Computed values

compound & space group & case & theory & result \\
\hline
orthorhombic SrPb₂Se₃ & Immm, No. 71 & - & PBEsol & B_0 51 GPa \\
triclinic Sr₃Al₄O₉ & P1̄, No. 2 & at 300 K & r2SCAN & 50% thermal conductivity accumulation frequency at 100 nm grain size 59 cm⁻¹; 90% thermal conductivity accumulation frequency at 100 nm grain size 267 cm⁻¹ \\